Calculated properties

zinc bromide (R-3m); vdW-DF; unit cell volume (hexagonal axes, Z = 3) 243.8 Å³; volume per atom 27.08 Å³
Zr3Zn (Pm-3n); DFT-r2SCAN; conventional cell volume (Z = 2) 165.0 Å³